Simulation summary

Compound, Space group, Functional, Result
Ge3SiO8, "Imm2, #44", rigid-ion Morse (force field), unit cell volume 439.1 Å³; number of formula units Z 4
AlNi2Gd2, "Immm, #71", r2SCAN, unit cell volume 189.3 Å³; number of atoms in the cell 10
TiWC, "R3m, #160", PBE, "cell volume (hexagonal axes, Z = 3) 114.6 Å³; volume per atom 12.73 Å³"
K2AuPuO6, I4/mmm, r²SCAN+U, unit cell volume 309.6 Å³; number of formula units Z 2
NiZr2As2, "P6_3/mmc, #194", PET-OMat-S (machine-learned potential), cell volume 178.7 Å³; number of atoms in the cell 10
Pd2Mo, "Immm, #71", TM, unit cell volume (Z = 2) 88.21 Å³
o-silicon monophosphide, -, r²SCAN+rVV10, volume of the conventional unit cell 997.4 Å³; number of formula units Z 24; volume per atom 20.78 Å³
H2NiO2, "C2/m, #12", rev-vdW-DF2, volume of the unit cell (Z = 2) 76.30 Å³
BiInSr2O2Te3, "Cm, #8", SevenNet-l3i5 (machine-learned potential), volume of the unit cell 519.3 Å³; number of atoms in the cell 18; volume per atom 28.85 Å³
Lu3O4Cl, "R-3m, #166", r2SCAN, unit cell volume (hexagonal axes) 719.5 Å³; number of formula units Z 6
Sc3CoPd2, P4/mmm, BLYP, cell volume (6 atoms) 107.5 Å³
InAlPt3Pd3, "C2/m, #12", optB88-vdW, conventional cell volume (16 atoms) 254.1 Å³
Hf2Zr3N4, P-3m1, r²SCAN-L, unit-cell volume (9 atoms) 119.0 Å³; volume per atom 13.23 Å³
NiAu6Co2, "Fmmm, #69", PBEsol, unit cell volume (Z = 4) 537.5 Å³
SnGe, "P-3m1, #164", GFN1-xTB (tight binding), unit cell volume 114.2 Å³; number of formula units Z 2
InGa3Sb4, "P3m1, #156", PET-MAD-S 1.6 (machine-learned potential), unit-cell volume 243.4 Å³; number of formula units Z 1; volume per atom 30.42 Å³
CaCdF4, P4/mmm, PBE, cell volume V 83.45 Å³; number of formula units Z 1
AuBaSi3, "I4mm, #107", OFR2, cell volume V (Z = 2) 202.3 Å³
InAlAsSb, Pmm2, PET-MAD-S 1.6 (machine-learned potential), cell volume 114.8 Å³; number of atoms in the cell 4
MgTe (magnesium telluride), "Fm-3m, #225", PBE+D3, unit cell volume 208.2 Å³; number of atoms in the cell 8
AuAsO2, P21/m, PBEsol, cell volume (Z = 2) 115.7 Å³
HgCdSe2, "P3m1, #156", PBEsol, cell volume V 114.2 Å³; number of formula units Z 1; volume per atom 28.55 Å³
HfNi8, I4/mmm, MACE-MPA-0 (machine-learned potential), volume of the conventional unit cell 212.9 Å³; number of formula units Z 2; volume per atom 11.83 Å³
V3Si2Ge4, C2, PBEsol, cell volume 245.0 Å³; number of formula units Z 2; volume per atom 13.61 Å³